Calculated properties

Calculations on conduction electrons in Mg₃TeO₆ in No. 148 with r2SCAN + spin-orbit coupling yield a Seebeck coefficient at 900 K (doping 1e+18 per cm³) of -535 μV/K, a Seebeck coefficient at 900 K (doping 1e+19 per cm³) of -338 μV/K and a Seebeck coefficient at 900 K (doping 1e+20 per cm³) of -157 μV/K.